Calculated properties

| Formula | Space group | Method | Remark | Result | experiment |
|---|---|---|---|---|---|
| ordered ZrI$_{1.5}$Cl$_{0.5}$ | Pmn2$_1$ | r2SCAN+rVV10 | - | magnetic moment 0.00 μB/atom | - |
| ordered AlSb$_{0.25}$As$_{0.75}$ | P-43m | PBEsol | - | computed band gap 0.63 eV | - |
| Ba$_3$Tb$_2$O$_5$I$_2$ | P4$_2$/mnm | HSE06 | 4f levels left out | computed least direct gap 4.97 eV | - |
| LiReO4 | I41/a | r2SCAN | - | density 5.53 g/cm³; energy above competing phases 69 meV/atom; cohesive energy 5.34 eV/atom | LiReO4 (P-1): density = 4.81 g/cm³ |